DFT results

With revTPSS, we obtain for InRhO3 (Pnma) a magnetic moment of 0.00 μB per atom.
Calculations on Pd₂Nb₄Ca (I4/mmm) with r2SCAN yield a magnetic moment of 0.00 μB per atom.